LDA run on Mg₂O₃Zn in P3̄m1 finished: cell volume = 55.95 Å³, number of formula units Z = 1, volume per atom = 9.325 Å³
r2SCAN run on Cu₅Pd in P6̄2m finished: volume of the unit cell (Z = 1) = 72.67 Å³
r2SCAN+rVV10 run on Y4Te2SeS in P2/m finished: conventional cell volume = 204.4 Å³, number of atoms in the cell = 8
PBEsol run on NaSe₂Ta in P6̄m2 finished: unit cell volume (4 atoms) = 80.02 Å³